Simulation summary

crystal	space group	system	method	transition level above valence band (0/-1) [eV]	transition level below conduction band (0/-1) [eV]
Cu2CdGeSe3S	Cm	Li atom occupying a Cd lattice site	r2SCAN with HSE06 band edges	0.04	0.98